Crystal, Space group, Case, Theory, Remark, Result
La2Ir3CuSi4, P-4m2, -, r²SCAN, -, "hyperbolic spectral bandwidth Δ(ħω) 0.00 eV; mean ε2 over 800–2500 nm (interband only, no Drude term) 45"
Ta3NbMn4, Pmmm, -, r²SCAN, -, Nb-site Vzz 0.62 ×10²¹ V/m²; EFG asymmetry parameter η at the Nb site 0.17; modulus of the niobium nuclear quadrupole coupling e²Qq/h 4.83 MHz; highest ν_NQR(Nb) 0.803 MHz
Cu5Zn4, I4/mmm, -, r²SCAN, -, free-carrier plasma frequency 9.28 eV; √⟨v_F²⟩ 12.5 ×10⁵ m/s; ρλ 7.28 ×10⁻¹⁶ Ω m²; minimum plasma energy ħω_p 9.22 eV; maximum Drude plasma frequency 9.32 eV; ρ0λ along the best axis 7.28 ×10⁻¹⁶ Ω m²
SrMg10Ag2, Fmmm, -, r²SCAN, -, ε2^inter(3 eV) 4.9; ε2^inter(5 eV) 1.4
ZnCo3F8, C222, -, r²SCAN+U and HSE06, signs depend on the cell's orientation, piezoelectric constant d14 1.8 pC/N; piezoelectric constant d25 1.1 pC/N; piezoelectric constant d36 1.0 pC/N
Ag4Sb2O5, Pnna, -, derived from DFT (r²SCAN), -, band gap of the r2SCAN starting point for G0W0 2.06 eV
Cd4BeS5, I-4, "Cl_S defect, 2c position, (x, y, z) = (0, 0.5, 0.25), growth chemical potentials minimizing the defect's E_form", r²SCAN with HSE06 band edges, -, E_form (EF at midgap) -0.16 eV
Nb15Rh, Pm-3m, -, r²SCAN, -, "unscreened Drude plasma energy 6.84 eV; energy of the lowest plasmon mode 10.62 eV; plasmonic quality factor −ε1/ε2 at 633 nm 0.31; solar absorptance at zero transmittance 30 %; daylight transmittance of a 10 nm film 18 %; mean ε2 over 800–2500 nm (interband only, no Drude term) 37"
Ga3AlN4, P3m1, +1.2% biaxial strain in the (0001) plane, GGA-PBEsol, -, V/N 11.4 Å3/atom
Ca2Ir2Pt, Immm, -, r²SCAN, -, free-carrier plasma frequency 5.81 eV; √⟨v_F²⟩ 8.45 ×10⁵ m/s; ρλ 12.8 ×10⁻¹⁶ Ω m²; minimum plasma energy ħω_p 1.53 eV; maximum Drude plasma frequency 7.92 eV; ρ0λ along the best axis 7.01 ×10⁻¹⁶ Ω m²
CuAu-ordered InGaP2, P-4m2, -, r²SCAN + spin-orbit coupling, -, intrinsic conductivity per unit relaxation time (σ/τ) at T = 900 K 0.0013 ×10¹⁸ per Ω m s
LaCuAgSi2, I-4m2, -, r²SCAN, "metallic, and in good metals electrons carry most of the heat", B/G ratio 1.64; P-wave velocity VP 5.37 km/s; shear sound velocity 3.12 km/s; vm 3.46 km/s; TD 390 K; theoretical minimum κL 0.92 W m-1 K-1